Simulation summary

orthorhombic Bi2 Mg1 O5 in #61, Au dopant on a Mg site (Au<sub>Mg</sub>) by a hydrogen-like model (on r²SCAN's band mass) (remark: a hydrogen-like estimate) → donor level below the CBM 0.02 eV
minium (lead(II,IV) oxide), interstitial Zn atom (Zn<sub>i</sub>) by r²SCAN, against HSE06's band edges → donor level below the CBM 0.57 eV, ionization energy of the deepest defect level, measured from the nearer band edge 0.57 eV
monoclinic Ag2 Cd1 S3 Se1 Si1 in #8, interstitial H atom (H<sub>i</sub>) by r²SCAN, against HSE06's band edges → donor level below the CBM 0.54 eV, ionization energy of the deepest defect level, measured from the nearer band edge 0.54 eV, acceptor level position above E<sub>v</sub> 1.32 eV, H⁺ interstitial formation energy at the valence band edge 0.50 eV
triclinic Al1 B1 Mg1 O4 in #1, N dopant on an O site (N<sub>O</sub>) by r²SCAN, against HSE06's band edges → donor level below the CBM 6.46 eV, acceptor level position above E<sub>v</sub> 2.68 eV, depth of the deepest energy level introduced by nitrogen 2.68 eV
beta-zinc diphosphide, interstitial Ni atom (Ni<sub>i</sub>) by r²SCAN, against HSE06's band edges → donor level below the CBM 1.41 eV, ionization energy of the deepest defect level, measured from the nearer band edge 0.03 eV
cubic ordered In<sub>0.75</sub>Al<sub>0.25</sub>As in #215, Pt dopant on an Al site (Pt<sub>Al</sub>) by r²SCAN+rVV10, against HSE06's band edges → donor level below the CBM 0.56 eV, acceptor level position above E<sub>v</sub> 0.92 eV, ionization energy of the deepest defect level, measured from the nearer band edge 0.47 eV
rhombohedral ordered ZnSe<sub>0.75</sub>S<sub>0.25</sub> in #160, interstitial Fe atom (Fe<sub>i</sub>) by r²SCAN, against HSE06's band edges → donor level below the CBM 0.15 eV, ionization energy of the deepest defect level, measured from the nearer band edge 0.66 eV
orthorhombic ordered W<sub>0.5</sub>Mo<sub>0.5</sub>O<sub>3</sub> in #38, P dopant on a W site (P<sub>W</sub>) by r²SCAN, against HSE06's band edges → donor level below the CBM 1.39 eV, acceptor level position above E<sub>v</sub> 1.33 eV, ionization energy of the deepest defect level, measured from the nearer band edge 1.33 eV
rhombohedral Bi3 In1 O6 in #148, interstitial H atom (H<sub>i</sub>) by r²SCAN, against HSE06's band edges → donor level below the CBM 0.93 eV, ionization energy of the deepest defect level, measured from the nearer band edge 0.93 eV, acceptor level position above E<sub>v</sub> 2.45 eV, formation energy of H_i⁺ at the VBM relative to H<sub>2</sub> gas -1.17 eV
triclinic Ba1 O21 V8 in #2, Pd dopant on a vanadium site (Pd<sub>V</sub>) by r²SCAN, against HSE06's band edges → donor level below the CBM 0.82 eV, acceptor level position above E<sub>v</sub> 1.97 eV, ionization energy of the deepest defect level, measured from the nearer band edge 0.99 eV, defect-related photoluminescence (PL) peak energy 0.00 eV, classical capture barrier 0.00 eV
CdBeTe2 in P-42c, interstitial H by r²SCAN+rVV10, against HSE06's band edges → donor level below the CBM 1.82 eV, acceptor level position above E<sub>v</sub> 0.75 eV, ionization energy of the deepest defect level, measured from the nearer band edge 0.75 eV, H⁺ interstitial formation energy at the valence band edge 1.29 eV
pyrochlore scandium disilicate in #227, interstitial Cl atom (Cl<sub>i</sub>) by r²SCAN, against HSE06's band edges → donor level below the CBM 2.67 eV, acceptor level position above E<sub>v</sub> 3.00 eV, ionization energy of the deepest defect level, measured from the nearer band edge 2.67 eV
monoclinic palladium diselenide in #15, interstitial Br atom (Br<sub>i</sub>) by a hydrogen-like model (on r²SCAN's band mass) (remark: a hydrogen-like estimate) → donor level below the CBM 0.01 eV, ionization energy of the deepest defect level, measured from the nearer band edge 0.01 eV
hexagonal Ba1 O4 Sn3 in #190, interstitial Mn atom (Mn<sub>i</sub>) by r²SCAN, against HSE06's band edges → donor level below the CBM 0.80 eV, acceptor level position above E<sub>v</sub> 2.35 eV, ionization energy of the deepest defect level, measured from the nearer band edge 0.94 eV
monoclinic Al2 Cu2 S1 Se3 in #5, Cr dopant on an Al site (Cr<sub>Al</sub>) by r²SCAN, against HSE06's band edges → donor level below the CBM 1.77 eV, acceptor level position above E<sub>v</sub> 1.38 eV, ionization energy of the deepest defect level, measured from the nearer band edge 1.08 eV, defect-related photoluminescence (PL) peak energy 1.26 eV, classical capture barrier 3.16 eV
tetragonal S12A7 in #82, Mn dopant on an Al site (Mn<sub>Al</sub>) by r²SCAN, against HSE06's band edges → donor level below the CBM 1.94 eV, acceptor level position above E<sub>v</sub> 2.50 eV, ionization energy of the deepest defect level, measured from the nearer band edge 0.89 eV, defect-related photoluminescence (PL) peak energy 0.44 eV, classical capture barrier 0.03 eV